r²SCAN+rVV10 gives Mn(SCN)2 (space group C2/m) an energy barrier for interlayer sliding of 3.45 meV/Å^2 and an energy barrier for interlayer sliding at the more resistant gap if two exist of 3.45 meV/Å^2.

r2SCAN predicts that Na2Pd2USe4 (space group C2/m) has a principal component of the electric field gradient at the sodium site of -0.39 ×10²¹ V/m², an EFG asymmetry (Na) of 0.08, an absolute value of the nuclear quadrupole coupling constant of sodium of 0.983 MHz and a highest Na NQR frequency of 0.492 MHz.